SevenNet-l3i5 (machine-learned potential) run on GaNbCGe (R3m) finished: unit cell volume (hexagonal axes, Z = 3) = 208.1 Å³
DFT (r2SCAN) run on CdZnTeBr2 (Imm2) finished: unit-cell volume (10 atoms) = 324.9 Å³
hybrid DFT (HSE06) run on V2TiGa2 (P4/mbm) finished: cell volume = 145.1 Å³, number of formula units Z = 2
DFT (r2SCAN) run on Ca3ScHf2P6 (C2/m) finished: volume of the conventional unit cell (24 atoms) = 507.1 Å³